Calculations on Th2NiPt (space group #38) with DFT (r2SCAN) yield a cell volume of 187.0 Å³, a number of atoms in the cell of 8 and a volume per atom of 23.38 Å³.
Calculations on Pb3Ti2O7 (space group Pmmn) with r2SCAN+rVV10 yield a volume of the unit cell (72 atoms) of 1027 Å³.
Calculations on Co4Ti3Fe (space group #229) with r2SCAN+rVV10 yield a conventional cell volume of 203.5 Å³ and a number of atoms in the cell of 16.
With DFT-PBEsol, we obtain for In5P4Sb (space group #160) a volume of the conventional unit cell (hexagonal axes) of 813.5 Å³ and a number of atoms in the cell of 30.